compound & space group & system & method & remark & electron effective mass [electron masses] \\
\hline
PtTeO$_4$ & I$\bar{4}$ & - & r2SCAN & - & 0.61 \\
LaYO3 & Imma & - & HSE06 & - & 0.68 \\
LiYb(CN$_2$)$_2$ & Pbcn & - & r2SCAN & - & 7.80 \\
Lu$_3$AgO$_6$ & P2/m & - & HSE06 & - & 0.88 \\
aluminum orthoarsenate (AlAsO$_4$) & C2 & - & PBEsol & - & 0.69 \\
Li$_7$MoO$_6$ & P1 & - & r²SCAN+U & - & 4.70 \\
2H-BaNiO3 & P63/mmc & +1% biaxial strain in the (11-20) plane & PBEsol & doubtful: the result may have an error that comes from the set-up or the analysis & 1.32 \\
antimonyl bromide (SbOBr) & P4/nmm & - & LDA & - & 0.35 \\
CsRb5OTe2 & Cm & - & PBEsol & - & 0.26 \\
Ag2HgSiSeTe3 & P1 & - & r2SCAN & - & 0.21 \\
(VO)$_2$(SeO$_3$)$_3$ & P2$_1$/c & - & r2SCAN & - & 11.00 \\
RbAlC2O6 & R-3 & - & PBEsol & - & 1.40 \\
H$_8$N$_2$ClF & F$\bar{4}$3m & - & WC & - & 0.43 \\
InAl$_4$P$_4$As & R3m & - & SCAN & - & 0.34 \\
HgHfN2 & R-3m & - & SOGGA & - & 0.38 \\
silver(II) fluorosulfate (AgS$_2$O$_6$F$_2$) & P2$_1$/c & - & r2SCAN & - & 9.50 \\
phenacite-type trigermanium tetranitride & - & - & r2SCAN & - & 0.25 \\
K$_3$ScF$_6$ & P2$_1$/c & - & r2SCAN & - & 0.62 \\
Na$_4$Y$_2$ScInS$_8$ & C2/m & - & r2SCAN & - & 0.32 \\
RbCrP$_2$Se$_3$S$_4$ & C2 & - & r²SCAN+rVV10 & - & 3.90 \\
SrCaHgPb & F$\bar{4}$3m & - & r2SCAN & - & 0.12 \\
KCdCO$_3$F & P$\bar{6}$m2 & at 1.5 GPa & PBEsol & - & 0.41 \\
K$_2$Ag$_2$TiS$_4$ & C222 & - & LDA & - & 0.64 \\
Rb$_3$Ce$_2$ScSe$_6$ & C2/m & - & r²SCAN+rVV10 & - & 1.10 \\